formula  symmetry  theory  cell volume [Å³]  number of formula units Z  volume per atom [Å³]
caesium hexafluoroosmate(V)  F-43m  r2SCAN  764.8  4  23.90